First-principles data

DFT-r2SCAN gives hcp Pd [P63/mmc] a unit-cell volume (2 atoms) of 30.10 Å³. PBEsol, at 300 K with vibrations, on the crystal relaxed again in that gives spinel Co₃O₄ a cell volume of 512.4 Å³ and a number of atoms in the cell of 56. r²SCAN+U+rVV10 predicts that KCdMnCl6 [C2/c] has a conventional cell volume (Z = 4) of 985.0 Å³. DFT-PBEsol predicts that Hf₃Si₃N₈ [No. 6] has a cell volume V (14 atoms) of 186.8 Å³. DFT-r2SCAN gives CaSnO₂S [No. 99] a conventional cell volume (Z = 1) of 85.84 Å³. DFT-PBEsol gives V2MoCoIr2Si3 [Amm2] a unit cell volume of 237.1 Å³ and a number of formula units Z of 2. DFT-r2SCAN predicts that Li2BeCO4 [I-4] has a volume of the unit cell (Z = 2) of 119.4 Å³ and a volume per atom of 7.460 Å³. rMS-RPBEl gives Zr₃Hf₂TiGe₂Si [No. 38] a unit cell volume (Z = 2) of 343.6 Å³. DFT-r2SCAN gives Ga₂Al₂Sn [No. 139] a conventional cell volume of 198.7 Å³ and a number of atoms in the cell of 10. revTPSS gives C14 TiCr₂ [No. 194] a cell volume V (12 atoms) of 157.3 Å³. vdW-DF-C09 predicts that Ni3PtO8 [P-3m1] has a volume of the unit cell of 118.4 Å³ and a number of formula units Z of 1. r²SCAN+rVV10 predicts that ZnGaON [No. 156] has a unit cell volume of 45.88 Å³ and a number of formula units Z of 1.